Calculated properties

Formula  Symmetry  Theory  Magnetic moment [μ_B/atom]
tetragonal ZrCu2Li2Se4  No. 121  r²SCAN  0.00